tetragonal MgCdSn$_{2}$P$_{4}$ (I$\bar{4}$) was studied in HISS, where its unit cell volume equals 396.9 Å³, its number of formula units Z equals 2 and its volume per atom equals 24.80 Å³.